Task: estimate the r²SCAN result for DyTa7O19 (P-6c2).
Answer: bulk over shear modulus 3.49, longitudinal sound speed 5.68 km/s, transverse sound speed 2.59 km/s, mean sound speed 2.92 km/s, Debye temperature 376 K and minimum lattice thermal conductivity 1.1 W/(m K)

Q: What does r²SCAN give for tetragonal Zr10CoSb5 (zirconium cobalt antimonide) (I422)?
A: The electrons per atom (filled shells, Zr 4d) is 3.2, the band centre from the Fermi level (filled shells, Zr 4d) is -1.74 eV, the electrons per atom (filled shells, Co 3d) is 7.7, the band centre from the Fermi level (filled shells, Co 3d) is -2.37 eV, the electrons per atom (filled shells, Sb 5s) is 1.4 and the band centre from the Fermi level (filled shells, Sb 5s) is -10.30 eV.

Task: estimate the r²SCAN result for iridium-193 Mössbauer spectra of orthorhombic IrPS (Pca21).
Answer: isomer shift against Ir metal (Ir) 0.02 mm/s

Q: What does r²SCAN give for the (12-32) rhombohedral Ru3RhSb9Te3 surface (R3) (remark: may be polar)?
A: The surface energy is 0.95 J/m².

Q: What does RPBE give for alpha-SnO (P4/nmm)?
A: The calculated band gap is 1.52 eV.
Experimentally, SnO (P4/nmm) has a band gap of 0.7 eV (indirect, optical absorption).

Q: What does HSE06 give for Cd vacancy in AgCd2AlO4 (I-42m) (remark: further charges may be stable)?
A: The transition level above valence band (-1/-2) is 0.84 eV and the transition level below conduction band (-1/-2) is 0.52 eV.

Task: estimate the r²SCAN shifted to the HSE06 gap result for monoclinic SmTbEr2N4 (samarium terbium erbium nitride) (P2/m).
Answer: refractive index at 589 nm (nearly perpendicular to the ab plane) 2.87, refractive index at 589 nm (at 5° from a) 2.88 and refractive index at 589 nm (along b) 2.88

Q: What does r²SCAN give for the (111) CsCl-type YZn surface (terminated by Y over Zn)?
A: The work function is 2.52 eV.